Computed values

DFT (r2SCAN) predicts that tetragonal BaZn2Sn2 [P4/nmm] has a CV at 50 K of 65.0 J/(mol K), a CV at 100 K of 102.5 J/(mol K), a CV at 200 K of 118.5 J/(mol K), a CV at 298 K of 122.0 J/(mol K), a CV at 600 K of 124.0 J/(mol K) and a CV at 1000 K of 124.5 J/(mol K).
DFT (r2SCAN) predicts that tetragonal Al2SbBi [I-42d] has a frequency of the lowest Γ-point optical mode (negative values denote imaginary frequencies) of 54.67 cm^-1, an αV/3 (300 K) of 4.612 ppm/K, a Grüneisen coefficient at a temperature of 300 K of 0.561, a heat capacity Cp at 300 K of 91.96 J/(mol K) and a third-law entropy at 298.15 K of 140.56 J/(mol K).
PBEsol+DMFT gives the (10-10) surface of TaRuCo [P63/mmc] (3.6 Å film) a Sommerfeld constant of 10.518 mJ/(mol K²).
DFT (r2SCAN) predicts that cubic La3Co4Sn4 [I-43m] has an E_above_hull of 170 meV/atom, an atomization energy per atom of 4.35 eV atom⁻¹, a D(EF) of 0.43 per eV per atom, a bare electronic specific heat coefficient γ of 11.1 mJ/(mol K²), a mass per unit volume of 7.65 g cm⁻³ and a formation enthalpy with spin-orbit coupling of -0.379 eV atom⁻¹.